DFT results

Q: What does DFT (r2SCAN) give for cubic MgTiAuPt (F-43m, #216)?
A: The density is 11.79 g/cm³, the mean distance to the nearest neighbour is 2.769 Å, the lattice constant a is 6.396 Å and the mean distance from the Au site to its 12 nearest neighbours is 2.912 Å.

Q: What does r2SCAN+rVV10 give for CsBaNbO4 (P21/m)?
A: The mean electron effective mass is 0.58 m_e.